r2SCAN+rVV10 predicts that Tl₃CePm₂S₆ (space group C2/m) has a local magnetic moment on Ce excluding the Pm 4f moments of 0.99 μB.